SevenNet-l3i5 (machine-learned potential) predicts that Co$_2$TiAs$_2$ (No. 164) has a volume of the unit cell (Z = 1) of 73.83 Å³.
LAK gives MgSc2Si2 (P4/mbm) a volume of the unit cell (10 atoms) of 187.3 Å³.
PET-OMat-S (machine-learned potential) predicts that TiMo (Cmmm) has a volume of the unit cell of 63.78 Å³ and a number of formula units Z of 2.
SevenNet-0 (machine-learned potential) gives HfSnSi$_2$O$_8$ (No. 5) a volume of the unit cell of 512.2 Å³, a number of atoms in the cell of 24 and a volume per atom of 21.34 Å³.
MS2 gives monoclinic TiBa$_2$O$_4$ a volume of the unit cell of 495.0 Å³ and a number of atoms in the cell of 28.
r2SCAN+rVV10 gives C2H2B3N3 (R3m) a volume of the unit cell (hexagonal axes) of 235.5 Å³ and a number of formula units Z of 3.
r2SCAN+rVV10 gives Bi$_4$LiNa$_3$Se$_8$ (No. 166) a volume of the unit cell (hexagonal axes) of 1239 Å³, a number of formula units Z of 3 and a volume per atom of 25.81 Å³.
GGA-PBEsol predicts that PtV (No. 129) has a volume of the unit cell of 56.71 Å³ and a number of formula units Z of 2.
r²SCAN predicts that Zn$_2$Ni$_3$Lu (No. 191) has a volume of the unit cell of 253.4 Å³ and a number of formula units Z of 3.
GGA-PBEsol predicts that KGeP (No. 186) has a volume of the unit cell of 146.9 Å³ and a number of atoms in the cell of 6.
r2SCAN+rVV10 gives CdGe$_3$Te$_4$ (No. 6) a volume of the unit cell (Z = 1) of 217.4 Å³ and a volume per atom of 27.18 Å³.
GGA-PBEsol predicts that GaAu$_2$RhSc$_4$ (No. 166) has a volume of the unit cell (hexagonal axes) of 435.5 Å³ and a number of formula units Z of 3.
r²SCAN gives InHg$_2$Zr$_5$ (No. 139) a volume of the unit cell (16 atoms) of 348.8 Å³.
HSE06 predicts that Ca3GeN3 (R-3) has a volume of the unit cell (hexagonal axes, Z = 6) of 678.2 Å³.
r²SCAN predicts that ThCr2Si2-type Co$_2$ScSi$_2$ has a volume of the unit cell of 133.9 Å³ and a number of atoms in the cell of 10.
r²SCAN gives Ga$_2$BeI$_4$ (No. 4) a volume of the unit cell of 502.5 Å³ and a number of atoms in the cell of 14.
MACE-MPA-0 (machine-learned potential) predicts that TaTiC$_2$ (No. 123) has a volume of the unit cell (Z = 1) of 42.69 Å³.
GGA-PBE predicts that WGe$_3$O$_8$ (No. 5) has a volume of the unit cell of 424.9 Å³ and a number of atoms in the cell of 24.
PET-OMat-S (machine-learned potential) gives LiSbO$_2$ (No. 129) a volume of the unit cell (Z = 2) of 112.4 Å³.
r²SCAN gives FeCuRb$_2$S$_4$ (No. 70) a volume of the unit cell of 1660 Å³ and a number of atoms in the cell of 64.
r2SCAN+rVV10 gives La$_2$BeSb$_2$S (No. 187) a volume of the unit cell (Z = 1) of 205.6 Å³.
LDA+SOC predicts that USi$_3$ (No. 221) has a volume of the unit cell of 62.56 Å³ and a number of atoms in the cell of 4.
rev-vdW-DF2 gives NiSe (No. 216) a volume of the unit cell of 149.4 Å³ and a number of atoms in the cell of 8.
GFN1-xTB (tight binding) gives Ga4As3Sb (R3m) a volume of the unit cell (hexagonal axes, 24 atoms) of 607.5 Å³ and a volume per atom of 25.31 Å³.
GGA-PBE predicts that GeBi$_2$S$_2$Te$_2$ (No. 119) has a volume of the unit cell (Z = 2) of 402.3 Å³ and a volume per atom of 28.73 Å³.
MACE-MPA-0 (machine-learned potential) predicts that NiPd$_2$PtSi$_4$ (No. 6) has a volume of the unit cell of 227.8 Å³, a number of atoms in the cell of 16 and a volume per atom of 14.24 Å³.
CHGNet 0.3.0 (machine-learned potential) predicts that Pb2CuWO6 (C2/m) has a volume of the unit cell of 269.2 Å³ and a number of atoms in the cell of 20.
vdW-DF3-opt2 predicts that Zr5Ge3 (P63/mcm) has a volume of the unit cell of 313.4 Å³, a number of atoms in the cell of 16 and a volume per atom of 19.59 Å³.
r²SCAN gives Fe$_6$MgGe$_6$ (No. 191) a volume of the unit cell (13 atoms) of 179.9 Å³.
r²SCAN predicts that HfCr$_3$Cu$_2$S$_8$ (No. 53) has a volume of the unit cell (Z = 2) of 498.7 Å³ and a volume per atom of 17.81 Å³.
HSE06 gives ZnBeSe$_2$ (No. 26) a volume of the unit cell of 159.6 Å³ and a number of atoms in the cell of 8.
r2SCAN+D3(BJ) predicts that CH8N4O4Te (P-1) has a volume of the unit cell of 333.0 Å³ and a number of formula units Z of 2.